Computed values

We ran HSE06 hybrid DFT on YCrF6 [R-3] and found that its cell volume (hexagonal axes) is 405.7 Å³ and its number of atoms in the cell is 24. We ran r²SCAN+D4 on GeTeSe [P2$_{1}$/c] and found that its cell volume V (12 atoms) is 380.0 Å³.